DFT results

formula, symmetry, functional, volume [Å³/atom]
Ni3Ca2SrSi6, #12, DFT (r2SCAN), 17.9
GaHf2C, #194, DFT-PBEsol, 15.9
RhGe2, #225, rSCAN, 17.0
half-Heusler BiPtLu, #216, r2SCAN+D3, 23.8